DFT results

| crystal | space group | method | result |
|---|---|---|---|
| Li2SrCaSb2 | P-3m1 | r2SCAN+rVV10 | ΔE(VB1–VB2) 0.26 eV |
| Heusler Au2ZrIn | Fm-3m | r2SCAN | G 26.1 GPa; Young's modulus 73.8 GPa; Poisson ratio 0.41; density 12.8 g/cc; hydrostatic bulk modulus 139 GPa; universal anisotropic index 7.6 |